Crystal & Symmetry & Functional & Formation energy [eV/atom] \\
\hline
BiMg2VO6 & Pnma & r2SCAN meta-GGA & -2.48 \\